Calculated properties

When intermetallic Nb2V3Mo2 (No. 166) is calculated with PBEsol, the unit cell volume (hexagonal axes) is 312.4 Å³ and the number of formula units Z is 3. When the scandium aluminum nitride Sc2AlN3 (No. 139) is calculated with LDA, the unit cell volume is 121.7 Å³ and the number of formula units Z is 2. When the cesium rubidium cobalt chloride Cs2RbCoCl6 (No. 225) is calculated with r2SCAN+U+rVV10, the unit cell volume is 1186 Å³, the number of formula units Z is 4 and the volume per atom is 29.64 Å³. We ran PBEsol on intermetallic Fe2PtNi (No. 47) and found that its unit cell volume (Z = 1) is 48.66 Å³. We ran r²SCAN on intermetallic Fe3Rh4 (No. 148) and found that its unit cell volume (hexagonal axes, 42 atoms) is 569.5 Å³ and its volume per atom is 13.56 Å³. When rocksalt SnTe is calculated with rev-vdW-DF2, the unit cell volume is 259.1 Å³, the number of atoms in the cell is 8 and the volume per atom is 32.39 Å³. When intermetallic PtCuAl2 (No. 10) is calculated with LDA, the unit cell volume is 54.44 Å³, the number of formula units Z is 1 and the volume per atom is 13.61 Å³. When Ag2Se3Si (No. 36) is calculated with r2SCAN+rVV10, the unit cell volume is 580.1 Å³, the number of atoms in the cell is 24 and the volume per atom is 24.17 Å³. When rocksalt PbTe (No. 225) is calculated with vdW-DF2, the unit cell volume is 313.6 Å³ and the number of atoms in the cell is 8. We ran GFN1-xTB (tight binding) on C4GeSi3 (No. 215) and found that its unit cell volume is 92.04 Å³ and its number of formula units Z is 1. We ran PBEsol+D3 on AlAs4BGa2 (No. 121) and found that its unit cell volume is 323.1 Å³ and its number of atoms in the cell is 16. When the magnesium lanthanum rhodium germanide MgLaRhGe2 (No. 119) is calculated with PBEsol, the unit cell volume (10 atoms) is 192.9 Å³. We ran r2SCAN+U on the sodium uranium oxide Na5UO5 (No. 12) and found that its unit cell volume is 313.5 Å³ and its number of formula units Z is 2. When Br2HMgNa (No. 47) is calculated with PBEsol, the unit cell volume is 103.9 Å³ and the number of formula units Z is 1. When δ-H2Ti (No. 225) is calculated with PBE, the unit cell volume (12 atoms) is 86.49 Å³. When cubic perovskite CaCl3K is calculated with HSE06, the unit cell volume is 155.7 Å³ and the number of formula units Z is 1.